First-principles data

Crystal & Space group & System & Functional & Remark & γ_surf [J/m^2] \\
\hline
intermetallic ZrTi2 & P6/mmm, no. 191 & (20-21) slab & DFT-r2SCAN & - & 1.85 \\
ZrNb2N (zirconium niobium nitride) & P4/nmm, no. 129 & (100) slab, 9.8 Å slab & DFT-r2SCAN & - & 2.41 \\
Zn3In2Te6 (zinc indium telluride) & C2, no. 5 & (131) slab & r²SCAN+rVV10 & may be polar & 0.52 \\
V2AuS4 (vanadium gold sulfide) & Imm2, no. 44 & (110) slab, 12.3 Å slab & rMS-RPBEl & doubtful: it includes the strain energy of another functional's geometry & 0.74 \\
intermetallic Co2Pt2Ni5 & C2/m, no. 12 & (100) slab, 10.2 Å slab & DFT-PBEsol & - & 2.80 \\
AlB2-type YB2 & P6/mmm & (10-11) surface, 11.4 Å film & SG4 & doubtful: it includes the strain energy of another functional's geometry & 2.01 \\
VCoSi (vanadium cobalt silicide) & P6_3mc, no. 186 & (11-20) slab, 7.7 Å slab & r²SCAN-L & doubtful: it includes the strain energy of another functional's geometry & 2.57 \\
PbClI & P4/nmm, no. 129 & (100) slab, 11.8 Å slab & DFT (LDA) & doubtful: it includes the strain energy of another functional's geometry & 0.35 \\
PtGe2 (platinum germanide) & Fm-3m, no. 225 & (111) slab, 10.4 Å slab & optB88-vdW & - & 0.70 \\
In2TeS2 & I41md & (103) surface & r²SCAN+rVV10 & - & 0.61 \\
intermetallic NbAu2Ag & R3m, no. 160 & (11-20) slab, 7.3 Å slab & DFT-PBEsol & - & 1.53 \\
Li5TaO5 (lithium tantalum oxide) & C2/m, no. 12 & (001) slab & r²SCAN+rVV10 & - & 0.89 \\
PbSe (lead selenide) & P6_3mc, no. 186 & (10-10) slab, Se termination above 2 Pb & r²SCAN+rVV10 & - & 0.46 \\
AlB2-type CrB2 & - & (10-11) slab, B termination above Cr & DFT-r2SCAN & - & 2.14 \\
Fe5B2 (iron boride) & C2/c, no. 15 & (110) slab & r²SCAN+rVV10 & - & 3.01 \\
MnCoP & Pnma & (112) surface & DFT-r2SCAN & - & 1.69 \\
MgSn5Te6 (magnesium tin telluride) & C2/m, no. 12 & (010) slab, 6.6 Å slab & DFT-HSE06 & doubtful: it includes the strain energy of another functional's geometry & 0.43 \\
V2O5 (vanadium oxide) & P4mm, no. 99 & (210) slab & DFT-r2SCAN & - & 0.67 \\
CrLu3Pr3SbTe & P-6, no. 174 & (21-30) slab & DFT-r2SCAN & - & 0.94 \\
Sr2Cu6P5 & I4/mmm & (107) surface, ending in Cu over CuP & DFT-r2SCAN & - & 0.59 \\
NiSi3P3 & P21 & (001) surface, ending in Si over SiP & DFT-r2SCAN & - & 1.00 \\
MgAgAs-type PtTiGe & - & (110) slab & DFT-r2SCAN & - & 2.13 \\
MgIn2S4 (magnesium indium sulfide) & R-3m, no. 166 & (0001) slab & r²SCAN+rVV10 & - & 0.13 \\
YMn3B2 & P6/mmm & (11-21) surface & DFT-r2SCAN & - & 2.03 \\
CuAl2PN4 & I-4 & (101) surface & DFT-r2SCAN & - & 2.27 \\
Ru2Mn2Cu3CaO12 & C2/m, no. 12 & (110) slab & DFT-r2SCAN & - & 1.44 \\
intermetallic Sc2RuAg3 & P4/mmm, no. 123 & (001) slab, half a plane of Ag termination above Ag and Sc & DFT-r2SCAN & - & 1.09 \\
Mg4Ag3AuSb4 & I-4c2 & (112) surface & r²SCAN+rVV10 & - & 0.76 \\
RbLiWO4 (rubidium lithium tungsten oxide) & I-4, no. 82 & (100) slab, 8.6 Å slab & DFT-PBEsol & - & 0.29 \\
intermetallic Sc5Zn4Al & P4/mmm, no. 123 & (110) slab, 9.3 Å slab & DFT-PBEsol & - & 1.50 \\
BeAl3 & Pm-3m & (311) surface & DFT-PBEsol & - & 1.16 \\
intermetallic Zr5Bi & P-62m, no. 189 & (10-10) slab & DFT-r2SCAN & - & 1.34 \\